With r2SCAN+U, we obtain for Mn3TiP6Te2O24 (R3) a m*_DOS (electrons) of 13 mₑ, a CB effective density of states at room temperature of 1.2e+21 per cm³, a ΔE to next CB (same spin) of 0.00 eV, an energy separation to the opposite-spin conduction band minimum of 0.00 eV, a m_h* of 13 mₑ and a hole DOS effective mass of 12 mₑ.
With DFT-r2SCAN, we obtain for Pd8Bi3Te (Cm) an occupation n_4d per Pd atom of 9.4, a mean energy of the filled palladium 4d states measured from the Fermi level of -2.83 eV, an occupation n_6s per Bi atom of 1.8, a mean energy of the filled bismuth 6s states measured from the Fermi level of -11.25 eV, an occupation n_6p per Bi atom of 3.1 and a mean energy of the filled bismuth 6p states measured from the Fermi level of -3.68 eV.
Calculations on VZn8 (I4/mmm) with DFT-r2SCAN yield a mean net atomic charge of V from Bader analysis of 0.81 e and a mean net atomic charge of Zn from Bader analysis of -0.10 e.
Calculations on Ta3Ir3Ge2Si (P-62m) with DFT-HSE06 (remark: doubtful: the average over energy may be far from the value at the Fermi level itself, and can even change the other way) yield a density of states within about 0.2 eV of the Fermi energy of 0.478 states/eV per atom.
With DFT-HSE06, we obtain for F on O's site in Ba2TmNbO6 (Fm-3m) (remark: further charges may be stable; 4f levels left out) a (+/0) CTL above the VBM of 4.20 eV and a donor ionization energy (+/0) of 0.30 eV.
With r2SCAN+U, we obtain for Cr2SiO4 (Fddd) (calculated at 300 K) a v_median of heat carriers along the axis of largest κ of 3.3 km s⁻¹ and a median heat-carrier lifetime in the most thermally conductive direction of 12 ps.
With DFT-HSE06, we obtain for InSI (Pmmn) a calculated smallest direct gap of 2.30 eV, a calculated band gap including spin-orbit coupling of 2.08 eV and a calculated smallest same-k valence-to-conduction gap with SOC of 2.16 eV.
With DFT-r2SCAN, we obtain for CaGeF (R-3m) (calculated at 600 K) an a-axis κ_ph within one 100 nm crystallite of 1.8 W m-1 K-1, a κ_L ∥ b (within one 100 nm grain) of 1.8 W m-1 K-1 and an intragranular κ_lat along the c axis (grain size 100 nm) of 1.6 W m-1 K-1.